According to r²SCAN+rVV10 with HSE06 band edges, Hᵢ in ordered BaSe₀.₂₅S₀.₇₅ (Cmmm, orthorhombic) (in the growth environment that most promotes this defect) has a formation energy with Fermi level in mid gap of 1.22 eV.
At the r²SCAN with HSE06 band edges level, As vacancy in CuAu-ordered Ga2AsP (P-4m2) (in the growth that favours it most) shows a formation energy with Fermi level in mid gap of 2.25 eV.
At the r²SCAN with HSE06 band edges level, Fᵢ in ordered Sr₀.₅Ca₀.₅F₂ (R3̄m, rhombohedral) (in the growth environment that most promotes this defect) shows a formation energy with Fermi level in mid gap of -0.93 eV.
At the r²SCAN with HSE06 band edges level, Ca_Sc in CaSc₂O₄ (calcium scandate) (Fd3̄m, cubic) (in the growth environment that most promotes this defect) (remark: further charges may be stable) shows a formation energy with Fermi level in mid gap of 0.05 eV.
At the r²SCAN with HSE06 band edges level, Sm on Ag's site in Ag2Ta4O11 (R-3c) (in equilibrium with the phases into which the crystal would decompose) (remark: further charges may be stable) shows a formation energy with Fermi level in mid gap of 1.25 eV.
At the r²SCAN with HSE06 band edges level, S_F in α-yttrium fluorosulfide (in the growth environment that most promotes this defect) (remark: further charges may be stable) shows a formation energy with Fermi level in mid gap of 1.80 eV.
At the r²SCAN with HSE06 band edges level, S_Ge in In₂GeS₄ (Pnma, orthorhombic) (in the growth environment that most promotes this defect) (remark: further charges may be stable) shows a formation energy with Fermi level in mid gap of 1.98 eV.
At the r²SCAN with HSE06 band edges level, Sn_Bi in BaBi₂B₄O₁₀ (P2₁/c, monoclinic) (crystallographic site 4e at (0.27, 0.65, 0.63), synthesis conditions most favoring the defect) shows a formation energy with Fermi level in mid gap of 1.51 eV.